DFT results

Task: estimate the rev-vdW-DF2 result for FrRbS in #62.
Answer: unit cell volume (Z = 4) 452.5 Å³